DFT results

PBEsol run on ZrFe6Ge6 [P6/mmm] finished: electronic mean free path λ at room temperature weighted by contribution to the current = 2.1 nm, absolute spin polarisation of the current = 0.0 %
PBEsol run on Fe2Ir [Cmcm] finished: electronic mean free path λ at room temperature weighted by contribution to the current = 5.6 nm, transport spin polarization P (majority minus minority) = 63 %
PBEsol run on EuCd [Pm-3m] finished: electronic mean free path λ at room temperature weighted by contribution to the current = 9.0 nm, absolute spin polarisation of the current = 0.0 %